BiAs3 [R-3m] by r2SCAN+rVV10 → conventional cell volume (hexagonal axes, Z = 6) 629.3 Å³
tetragonal La₂CuZn₄Ga₃ [#115] by r2SCAN → conventional cell volume (10 atoms) 191.6 Å³, volume per atom 19.16 Å³
monoclinic Mg₂La₂Ag₂Si₃Ge [#5] by HISS+SOC → conventional cell volume 411.6 Å³, number of formula units Z 2
HgZn4As3 [R-3m] by PBEsol → conventional cell volume (hexagonal axes, Z = 3) 477.9 Å³
tetragonal NaAg₂PS₄ [#121] by HSE06 → conventional cell volume (Z = 2) 365.1 Å³
Hf3NiSi3 [C2/m] by r2SCAN → conventional cell volume 444.6 Å³, number of atoms in the cell 28
Hf2SnSe6 [P-31m] by MACE-MPA-0+D3(BJ) (machine-learned potential) (remark: doubtful: it relaxed to a cell whose proportions differ from the given one's by over 8%) → conventional cell volume 225.0 Å³, number of formula units Z 1
Ca2ZnAsSb [Cmc21] by PET-OMAD-S (machine-learned potential) → conventional cell volume 494.9 Å³, number of formula units Z 4
tetragonal Cu₂BeSnTe₄ [#82] by r2SCAN → conventional cell volume 433.0 Å³, number of atoms in the cell 16
Hf4TaGe3 [I4/mcm] by PBEsol → conventional cell volume 574.1 Å³, number of atoms in the cell 32
monoclinic SrZrBi₂O₈ [#12] by r2SCAN+D3(BJ)-ATM → conventional cell volume (Z = 2) 345.2 Å³
hexagonal Rb₂MnF₆ by r2SCAN+U → conventional cell volume 290.3 Å³, number of formula units Z 2, volume per atom 16.13 Å³
MgZnO2 [P3m1] by rigid-ion Morse (force field) → conventional cell volume 94.75 Å³, number of formula units Z 2
orthorhombic Hf₂TaNbGe₂ [#71] by vdW-DF-cx → conventional cell volume (12 atoms) 217.1 Å³, volume per atom 18.09 Å³
orthorhombic Ni₃Zn₃Pb₂ [#25] by vdW-DF-cx → conventional cell volume 129.9 Å³, number of formula units Z 1, volume per atom 16.24 Å³
triclinic BiAs₃O₆ [#2] by HSE06 → conventional cell volume (20 atoms) 370.2 Å³
orthorhombic AgInTeSe [#24] by PBEsol → conventional cell volume 481.2 Å³, number of atoms in the cell 16, volume per atom 30.07 Å³
cubic PaUPt₂ [#216] by r2SCAN → conventional cell volume (16 atoms) 304.3 Å³, volume per atom 19.02 Å³
rhombohedral Mg₂Hg₂ZnTe₅ [#160] by PET-MAD-S 1.6 (machine-learned potential) → conventional cell volume (hexagonal axes) 807.6 Å³, number of atoms in the cell 30
tetragonal TaNbPt₃ [#99] by r2SCAN → conventional cell volume (Z = 2) 164.6 Å³
rock-salt LiBr [Fm-3m] by PW91 → conventional cell volume (8 atoms) 169.4 Å³, volume per atom 21.18 Å³
CuTaS3 [Amm2] by PBEsol → conventional cell volume 172.9 Å³, number of atoms in the cell 10
monoclinic RbKFe₂Se₄ [#5] by r2SCAN+rVV10 → conventional cell volume (16 atoms) 449.0 Å³
tetragonal TaSi₂ [#129] by mBEEF → conventional cell volume 90.23 Å³, number of atoms in the cell 6